Ca3Zn4Si2 in C2/m was studied in DFT-r2SCAN, where its elastic constant (C11) equals 98.3 GPa, its elastic constant (C12) equals 34.6 GPa, its elastic constant (C13) equals 26.3 GPa, its elastic constant (C22) equals 145 GPa, its elastic constant (C23) equals 31.1 GPa and its elastic constant (C33) equals 110 GPa. Ba2Cd2Cu4ZnHg in C222 was studied in DFT-PBEsol, where its mean distance from Hg to its 4 nearest neighbours equals 2.774 Å.